| Formula | Symmetry | Case | Method | Remark | Result |
|---|---|---|---|---|---|
| CaZnSn | Pnma | - | r²SCAN | - | calculated band-gap energy (incl. SOC) 0.00 eV |
| stillwellite-type BaBAsO<sub>5</sub> | - | - | r²SCAN | - | wavenumber of the most intense infrared band 940 cm⁻¹; maximum IR mode intensity 909 km/mol; sum of infrared (IR) band intensities 5730 km/mol; highest LO frequency of the IR-active modes 1120 cm⁻¹ |
| Ag<sub>2</sub>VI<sub>3</sub>O<sub>11</sub> | Pbca, no. 61 | - | HSE06+D3 | - | cell volume per atom 14 Å3/atom |
| Ge<sub>3</sub>Si<sub>6</sub>C | R3m, no. 160 | - | PET-OMAD-S (machine-learned potential) | - | cell volume per atom 19 Å3/atom |
| Pd6CuAu | P4/mmm | - | r²SCAN | - | magnetization 0.082 T; Fermi-level spin polarization -13 % |
| In<sub>2</sub>Ta<sub>2</sub>NbS<sub>6</sub> | R32, no. 155 | - | r²SCAN | - | DOS at E<sub>F</sub> with SOC 0.25 per eV per atom |
| Cs<sub>3</sub>La<sub>2</sub>NpSe<sub>6</sub> | C2/m, no. 12 | - | r2SCAN+rVV10 | - | formation energy relative to the convex hull 1 meV/atom; cohesive energy 4.66 eV/atom; D<sub>calc</sub> 5.46 g/cm³; formation energy E<sub>f</sub> calculated with spin–orbit coupling (SOC) -1.980 eV/atom |
| SnP<sub>2</sub>O<sub>7</sub> | P6<sub>3</sub>/m, no. 176 | - | r2SCAN+rVV10 | - | formation enthalpy -2.3 eV/atom |
| Ba12Br5F19 | P-62m | - | r²SCAN | - | cell volume per atom 21 Å3/atom |
| SrAuZn | C2/m, no. 12 | - | r²SCAN | - | minimum gold–zinc bond distance d<sub>min</sub> 2.63 Å; minimum strontium–gold bond distance d<sub>min</sub> 3.23 Å |
| Y4SnSbTe2 | P2/m | - | r2SCAN+rVV10 | - | electric field gradient V<sub>zz</sub> at Sn 1.13 ×10²¹ V/m²; η of the EFG at Sn 0.22; electric field gradient V<sub>zz</sub> at Sb 1.92 ×10²¹ V/m²; η of the EFG at Sb 0.51; magnitude of the Sb quadrupole coupling constant 25.2 MHz; highest nuclear quadrupole resonance frequency of antimony 7.24 MHz |
| P-3m1 zirconium disulfide (0001) on a P-3m1 hafnium disulfide (0001) substrate | - | - | r2SCAN+rVV10 with HSE06 band edges | - | valence-band offset (film minus the substrate) 0.0550 eV; conduction-band offset (film minus the substrate) -0.120 eV |
| In5AsP4 | I-4 | - | r2SCAN+rVV10 | - | cell volume per atom 26 Å3/atom |
| CrCoH | Pmma, no. 51 | - | r²SCAN | - | electric field gradient V<sub>zz</sub> at Cr 1.08 ×10²¹ V/m²; η of the EFG at Cr 0.22; magnitude of the Cr quadrupole coupling constant 3.93 MHz; highest nuclear quadrupole resonance frequency of chromium 1.98 MHz; electric field gradient V<sub>zz</sub> at Co 2.31 ×10²¹ V/m²; η of the EFG at Co 0.05 |
| Pnma Cr3C2(001) on Fdd2 Ba3P4(010) | - | - | r2SCAN+rVV10 | - | minimum atom–atom distance between film and substrate 2.27 Å; interfacial dipole shift 2.37 eV |
| α-PbO | P4/nmm | at 600 K | r2SCAN+rVV10 | - | force from third-order IFCs as % of that from second-order IFCs at classical thermal displacements 25; percentage of the inverse lifetime of heat-carrying phonons due to four-phonon collisions 18; percentage of κ<sub>lat</sub> carried by phonon coherences 7 |
| BiSb<sub>3</sub>S<sub>6</sub> | P2<sub>1</sub>/m, no. 11 | n-type carriers | HSE06+SOC | - | absolute Seebeck coefficient S(T = 300 K) at doping level N = 1e+18 cm⁻³ -429 μV K⁻¹; absolute Seebeck coefficient S(T = 300 K) at doping level N = 1e+19 cm⁻³ -234 μV K⁻¹; absolute Seebeck coefficient S(T = 300 K) at doping level N = 1e+20 cm⁻³ -75 μV K⁻¹ |
| Sc<sub>8</sub>IrPd<sub>2</sub> | C2/m, no. 12 | - | r²SCAN | - | L* 75; CIE a* -1; CIELAB yellow-blue coordinate b* 8; CIELAB chroma 8 |
| Ca<sub>2</sub>MgAs<sub>2</sub> | Cmc2<sub>1</sub>, no. 36 | Mg vacancy defect (VMg), in the growth that favours it most | r2SCAN+rVV10 with HSE06 band edges | further charges may be stable | formation energy (charge +2, Fermi level at VBM) 2.57 eV; formation energy (charge -1, Fermi level at VBM) 2.56 eV; formation energy (charge -2, Fermi level at VBM) 3.10 eV |
| TaV<sub>2</sub>SiC<sub>4</sub> | P3m1, no. 156 | -1% biaxial strain in the (10-10) plane | r²SCAN | - | lowest zone-center optical phonon frequency (negative if imaginary) 78.76 cm⁻¹ |
| WNi<sub>6</sub>Ga | P4/mmm, no. 123 | - | r²SCAN | - | formation enthalpy -0.2 eV/atom |
| YZrAs (100) surface | P4/nmm, no. 129 | 10.2 Å film | HSE | - | density of states within about 0.2 eV of the Fermi energy 0.764 states/eV per atom |
| Li<sub>2</sub>SeO<sub>4</sub>·H<sub>2</sub>O | P2<sub>1</sub>, no. 4 | - | r²SCAN | - | minimum hydrogen–oxygen bond distance d<sub>min</sub> 0.97 Å; minimum selenium–oxygen bond distance d<sub>min</sub> 1.63 Å; minimum lithium–oxygen bond distance d<sub>min</sub> 1.91 Å |
| Mg<sub>4</sub>Ir<sub>2</sub>In<sub>5</sub> | P2/m, no. 10 | - | r²SCAN | - | shear modulus 24.5 GPa; elastic modulus 64.6 GPa; Poisson's ratio 0.32; D<sub>calc</sub> 7.67 g/cm³; modulus of hydrostatic compression 58.4 GPa; universal elastic anisotropy (A<sub>U</sub>) 0.74 |
| YMnF<sub>5</sub> | C2/c, no. 15 | - | r2SCAN+U | - | phonon free energy F<sub>ph</sub>(50 K) 44 meV/atom; phonon free energy F<sub>ph</sub>(100 K) 41 meV/atom; phonon free energy F<sub>ph</sub>(200 K) 27 meV/atom; phonon free energy F<sub>ph</sub>(298 K) 2 meV/atom; phonon free energy F<sub>ph</sub>(600 K) -112 meV/atom; phonon free energy F<sub>ph</sub>(1000 K) -322 meV/atom |
| Eu<sub>2</sub>Cu(SO<sub>4</sub>)<sub>2</sub>(TeO<sub>3</sub>)<sub>2</sub> | P-1, no. 2 | - | r2SCAN+U | - | magnetization 0.52 T |
| orthorhombic HgO | - | - | HSE06+D3 | - | lowest zone-center optical phonon frequency (negative if imaginary) 36.52 cm⁻¹ |
| BaInSb | Pnma, no. 62 | - | r2SCAN+rVV10 | - | interband part of Im ε(ω) at a photon energy of 3 eV 14; interband part of Im ε(ω) at a photon energy of 5 eV 6.4 |
| SrAl<sub>2</sub>O<sub>4</sub> | C2, no. 5 | n-type carriers | r2SCAN+SOC | - | absolute Seebeck coefficient S(T = 600 K) at doping level N = 1e+18 cm⁻³ -478 μV K⁻¹; absolute Seebeck coefficient S(T = 600 K) at doping level N = 1e+19 cm⁻³ -283 μV K⁻¹; absolute Seebeck coefficient S(T = 600 K) at doping level N = 1e+20 cm⁻³ -113 μV K⁻¹ |
| Ti<sub>5</sub>S<sub>8</sub> (11-1) surface | C2/m, no. 12 | top layer 2 S, then 2 Ti | r²SCAN | - | change in distance of the outermost S atoms from the slab midplane on relaxation 0.06 Å |
| BaCu<sub>2</sub>F<sub>6</sub> | P2<sub>1</sub>/m, no. 11 | - | r2SCAN and HSE06 | - | ε<sub>∞</sub> 2.28; ionic dielectric constant 5.04; refr. index 1.51; Δn 0.059; electronic zero-frequency reflectivity R(0) 0.041; electronic polarisability 9.44 Å³ per formula unit |
| Co2VAl | Fm-3m | - | r²SCAN | - | DOS(E<sub>F</sub>) 0.28 per eV per atom |